Calculated properties

According to DFT (r2SCAN), MnFe₃Al₄ (P4/mmm) has an absorptive part of the interband relative permittivity at 0.5 eV of 43, an absorptive part of the interband relative permittivity at 0.75 eV of 52, an absorptive part of the interband relative permittivity at 1 eV of 42, an absorptive part of the interband relative permittivity at 1.25 eV of 32, an absorptive part of the interband relative permittivity at 1.5 eV of 29 and an absorptive part of the interband relative permittivity at 2 eV of 19. According to DFT (r2SCAN), MgInAl₂ (P4mm) has an absorptive part of the interband relative permittivity at 3 eV of 4.9 and an absorptive part of the interband relative permittivity at 5 eV of 1.1.